Simulation summary

r2SCAN meta-GGA run on Dy4Zn5Ge6 [Cmc21] finished: resistivity × MFP, worst axis = 207 ×10⁻¹⁶ Ω m²
r2SCAN meta-GGA run on Pd₂Mg₅Y [Immm, No. 71] finished: resistivity × MFP, worst axis = 15.0 ×10⁻¹⁶ Ω m²
r2SCAN meta-GGA run on La2MgRh3Sb4 [P-4m2] finished: resistivity × MFP, worst axis = 40.9 ×10⁻¹⁶ Ω m²
r2SCAN meta-GGA run on Al₂CoFe₂B₂ [Cmmm, No. 65] finished: resistivity × MFP, worst axis = 32.0 ×10⁻¹⁶ Ω m²
r2SCAN meta-GGA run on RhGa2Ge [Cmcm] finished: resistivity × MFP, worst axis = 41.6 ×10⁻¹⁶ Ω m²
r2SCAN meta-GGA run on PtNi₂W [Pnma, No. 62] finished: resistivity × MFP, worst axis = 31.6 ×10⁻¹⁶ Ω m²
r2SCAN meta-GGA run on Ce₄OS₆ [P6₃mc, No. 186] finished: resistivity × MFP, worst axis = 326 ×10⁻¹⁶ Ω m², current spin polarisation P = 100 %
r2SCAN meta-GGA run on AlCrV₄ [C2/m, No. 12] finished: resistivity × MFP, worst axis = 30.2 ×10⁻¹⁶ Ω m²